* Rh8H7 (Fm-3m): PBEsol B0 263 GPa